{"formula": "C12H6N2O4Pb", "sg": "Pmn21", "xc": "r2SCAN+rVV10 shifted to the HSE06 gap", "energy at which direct absorption first reaches 1 per micrometre [eV]": 3.42, "computed absorption onset relative to the band gap [eV]": 0.25, "energy at which direct absorption first reaches 10 per micrometre [eV]": 3.77, "absorption coefficient at 589 nm from direct transitions [per μm]": 0.00, "maximum theoretical PV efficiency for a 0.5-micrometer-thick absorber (direct absorption only) [%]": 1.7}
{"formula": "Pb2GdTaO6", "sg": "C2/m", "xc": "r2SCAN shifted to the HSE06 gap", "energy at which direct absorption first reaches 1 per micrometre [eV]": 3.28, "computed absorption onset relative to the band gap [eV]": 0.31, "energy at which direct absorption first reaches 10 per micrometre [eV]": 4.37, "absorption coefficient at 589 nm from direct transitions [per μm]": 0.00, "maximum theoretical PV efficiency for a 0.5-micrometer-thick absorber (direct absorption only) [%]": 2.0}
{"formula": "rhombohedral SrHfO₃", "sg": "R3̄", "xc": "r2SCAN shifted to the HSE06 gap", "energy at which direct absorption first reaches 1 per micrometre [eV]": 6.48, "computed absorption onset relative to the band gap [eV]": 0.29, "energy at which direct absorption first reaches 10 per micrometre [eV]": 6.94, "absorption coefficient at 589 nm from direct transitions [per μm]": 0.00, "maximum theoretical PV efficiency for a 0.5-micrometer-thick absorber (direct absorption only) [%]": 0.0}
{"formula": "orthorhombic RbYbBr₃", "sg": "Pnma", "xc": "r2SCAN+rVV10 shifted to the HSE06 gap", "energy at which direct absorption first reaches 1 per micrometre [eV]": 3.81, "computed absorption onset relative to the band gap [eV]": 0.75, "energy at which direct absorption first reaches 10 per micrometre [eV]": 3.99, "absorption coefficient at 589 nm from direct transitions [per μm]": 0.00, "maximum theoretical PV efficiency for a 0.5-micrometer-thick absorber (direct absorption only) [%]": 1.7}
{"formula": "C18H28Cl4N4O10S2Zn", "sg": "P-1", "xc": "r2SCAN+rVV10 shifted to the HSE06 gap", "energy at which direct absorption first reaches 1 per micrometre [eV]": 4.42, "computed absorption onset relative to the band gap [eV]": 0.00, "energy at which direct absorption first reaches 10 per micrometre [eV]": 4.42, "absorption coefficient at 589 nm from direct transitions [per μm]": 0.00, "maximum theoretical PV efficiency for a 0.5-micrometer-thick absorber (direct absorption only) [%]": 0.0}
{"formula": "orthorhombic CsBaTiF₆", "sg": "Imma", "xc": "r2SCAN+U shifted to the HSE06 gap", "energy at which direct absorption first reaches 1 per micrometre [eV]": 7.66, "computed absorption onset relative to the band gap [eV]": 4.48, "energy at which direct absorption first reaches 10 per micrometre [eV]": 8.00, "absorption coefficient at 589 nm from direct transitions [per μm]": 0.00, "maximum theoretical PV efficiency for a 0.5-micrometer-thick absorber (direct absorption only) [%]": 0.2}
{"formula": "monoclinic C₁₂H₁₄Cl₂N₂Sn", "sg": "P2₁/c", "xc": "r2SCAN+rVV10 shifted to the HSE06 gap", "energy at which direct absorption first reaches 1 per micrometre [eV]": 3.72, "computed absorption onset relative to the band gap [eV]": 0.14, "energy at which direct absorption first reaches 10 per micrometre [eV]": 4.16, "absorption coefficient at 589 nm from direct transitions [per μm]": 0.00, "maximum theoretical PV efficiency for a 0.5-micrometer-thick absorber (direct absorption only) [%]": 0.5}
{"formula": "monoclinic Ag₃Ga(PO₄)₂", "sg": "C2/m", "xc": "r2SCAN shifted to the HSE06 gap", "energy at which direct absorption first reaches 1 per micrometre [eV]": 4.21, "computed absorption onset relative to the band gap [eV]": 1.03, "energy at which direct absorption first reaches 10 per micrometre [eV]": 5.24, "absorption coefficient at 589 nm from direct transitions [per μm]": 0.00, "maximum theoretical PV efficiency for a 0.5-micrometer-thick absorber (direct absorption only) [%]": 0.2}